Calculated properties

Cu2CaBa2Tl2O8 (I4/mmm); r2SCAN0; E_form: -1.71 eV per atom
SnCu4Sb (P4/mmm); PET-OMat-S (machine-learned potential); E_form: 0.11 eV per atom
Na2Li2PtO4 (C2/m); r2SCAN meta-GGA; conduction-band effective mass: 2.04 m₀
ReMoS4 (Cm); r2SCAN+D3(BJ); average interlayer spacing: 6.098 Å
MgCN2 (R-3m), +1% strain applied along the [0001] axis; GW (G0W0 from r2SCAN); computed Eg (direct): 6.790 eV
Ti2Si (Pnma); r2SCAN meta-GGA (remark: metallic, and in good metals electrons carry most of the heat); bulk modulus divided by modulus of rigidity: 1.75; longitudinal sound velocity: 7.44 km s⁻¹; transverse sound velocity: 4.23 km s⁻¹; average speed of sound: 4.71 km s⁻¹; ΘD: 565 K; minimum lattice thermal conductivity: 1.4 W/(m K)
InYb2LiGe2 (Pnma); r2SCAN meta-GGA; Yb 5d PDOS per atom integrated over occupied states: 1.8; band center ε_5d − EF of occupied Yb states: -3.88 eV; Yb 4f PDOS per atom integrated over occupied states: 13.8; band center ε_4f − EF of occupied Yb states: -0.33 eV; In 5s PDOS per atom integrated over occupied states: 0.9; band center ε_5s − EF of occupied In states: -6.81 eV
CdNiF6 (R-3), -2% strain applied along the [0001] axis; HSE06+BSE; lowest optically allowed excitonic transition energy: 3.007 eV
Al2La6GeS14 (P3), electrons; HSE06 + SOC; (PF/τ)_max (300 K): 10 ×10¹⁰ W/(m K² s); (PF/τ)_max (600 K): 18 ×10¹⁰ W/(m K² s); (PF/τ)_max (900 K): 21 ×10¹⁰ W/(m K² s)
Pd2BaSe4 (P21/m); r2SCAN+rVV10; C44: 19.4 GPa; C55: 23.7 GPa; C66: 19.1 GPa; C15: -8.7 GPa; C25: -13.2 GPa; C35: 0.1 GPa
AlCu4Lu (Cmmm); r2SCAN meta-GGA; interband ε2 at 3 eV: 7.4; interband ε2 at 5 eV: 7.1
santite (KB5O6(OH)4·2H2O), holes; r2SCAN + SOC (remark: The holes are so heavy that they may hop rather than move in bands, which the calculation assumes); (PF/τ)_max (300 K): 3.6 ×10¹⁰ W/(m K² s); (PF/τ)_max (600 K): 3.1 ×10¹⁰ W/(m K² s); (PF/τ)_max (900 K): 3.2 ×10¹⁰ W/(m K² s)
MnP-type PdSi (Pnma); r2SCAN meta-GGA; r2SCAN London penetration depth λL in the clean limit, including any SOC correction: 42 nm; r2SCAN superconducting coherence length in the clean limit, including any spin-orbit correction: 6072 nm; r2SCAN λ⟨ω²⟩ with spin-orbit correction where applied: 178 meV²; logarithmic average phonon frequency ω_log in r2SCAN, including any spin-orbit correction: 16.9 meV
Nb2Co4Zn3 (C2/m); r2SCAN meta-GGA; compression modulus: 165 GPa
LaPtGe (I41md); Meep, on r2SCAN; wire-grid PER at 365 nm: 25.3 dB; wire-grid transmission for the passed polarisation at 365 nm: 66 %
LaZn5(0001)/magnesium antimonate (101) interface, coincidence cell 2; r2SCAN+rVV10 (remark: this method failed a lab check: work of separation); work of separation: 2.86 J/m^2
TaOI2 (C2/m); r2SCAN+rVV10; compression modulus: 44 GPa
CuAu-type In0.5Ga0.5As, temperature: 300, mass of: As, mass: 200.0; Boltzmann equation in r2SCAN+rVV10, with As's mass set to 200; coherence fraction κC/(κP + κC) at 300 K from r2SCAN BTE calculations with one element's mass modified: 0.15 %; four-phonon contribution to the total scattering rate of heat-carrying phonons at 300 K with one element's mass modified (BTE, r2SCAN): 18.5 %; phonon mean free path at 50% cumulative lattice thermal conductivity at 300 K (BTE, r2SCAN, one element's mass changed): 318.0 nm; κph,a (300 K, r2SCAN BTE, modified mass for one atomic species): 21.87 W/(m K); b-axis lattice thermal conductivity at 300 K (BTE, r2SCAN) with the atomic mass of one element changed: 21.87 W/(m K); lattice thermal conductivity along the c axis at 300 K (BTE, r2SCAN, one element's mass modified): 18.82 W/(m K)
TlHP2O6 (P-1); r2SCAN meta-GGA; effective mass of electrons at an angle of 7° to the crystallographic a axis: 0.79 m₀; electron effective mass along an axis tilted 24 degrees from [111]: 1.0 m₀; electron effective mass along an axis tilted 6 degrees from [1−11]: 1.6 m₀
Ni4CuRh3 (P4/mmm), lattice parameters set to Rh3CuAl4 values; MACE-MPA-0 (machine-learned potential); lowest zone-center optical phonon frequency (negative if imaginary): 77.54 cm-1
rhodium(001) deposited on hafnium oxide (101) (tetragonal zirconia type); r2SCAN+rVV10; equilibrium interface separation deq: 1.63 Å
C5H5Br2N (Pca21); r2SCAN+rVV10; conduction-band effective mass: 7.00 m₀
MnBiAgCl6 (P-31c); r2SCAN+U+rVV10 shifted to the HSE06 gap; refractive index extrapolated to infinite wavelength: 2.02; optical dielectric constant: 4.09; refractive index at 589 nm: 2.09; long-wavelength refractive-index anisotropy: 0.049; refractive-index anisotropy at 589 nm: 0.053; Abbe value: 21
C17H11Br2NO2 (P-1); r2SCAN + SOC; valence-band spin splitting Δv: 0.00 meV; VB spin-splitting coefficient α: 0.00 eV Å; conduction band spin-splitting energy: 0.00 meV; spin-splitting coefficient α for conduction electrons: 0.00 eV Å